Compound; Space group; Case; Method; Result
LiAuH2; R-3m, no. 166; ε = -3% along [11-20], all other strain components zero; vdW-DF2; lowest ω_opt(Γ) (< 0 if imaginary) 155.6 cm⁻¹
InCl2Br; C2/m, no. 12; +4.5% shear, axes [010] and [001]; r²SCAN+D3(BJ); lowest ω_opt(Γ) (< 0 if imaginary) 56.41 cm⁻¹
Cd4Zn4S7Se; P3m1; -; r2SCAN meta-GGA; "lowest ω_opt(Γ) (< 0 if imaginary) 20.49 cm⁻¹; average lattice thermal conductivity at 300 K 4.955 W m⁻¹ K⁻¹; phonon thermal conductivity perpendicular to the c-axis at 300 K 5.654 W m⁻¹ K⁻¹; c-axis component of the lattice thermal conductivity tensor at 300 K 3.557 W m⁻¹ K⁻¹; orientation-averaged phonon thermal conductivity at 300 K for isotopically pure material 5.105 W m⁻¹ K⁻¹"
ordered Ti0.5Zr0.5Zn; Fm-3m, no. 225; -; GGA-PBEsol; lowest ω_opt(Γ) (< 0 if imaginary) 165.8 cm⁻¹
ordered Zr1.5Ti0.5PSe2; Pm, no. 6; -; rVV10; lowest ω_opt(Γ) (< 0 if imaginary) 85.05 cm⁻¹
9R-BaRuO3; R-3m; +3.6% shear strain between [1-100] and [11-20]; GGA-PBEsol; lowest ω_opt(Γ) (< 0 if imaginary) 52.35 cm⁻¹
C8H4N2S2; P21/c, no. 14; external pressure of 6 GPa; PET-OMAD-S+D3(BJ) (machine-learned potential); lowest ω_opt(Γ) (< 0 if imaginary) 45.12 cm⁻¹
LiMgAuSe2; Pccm; -; GGA-PBEsol; "lowest ω_opt(Γ) (< 0 if imaginary) 29.33 cm⁻¹; ε_∞ (isotropic average) 7.022; isotropically averaged refractive index n(λ → ∞) 2.650"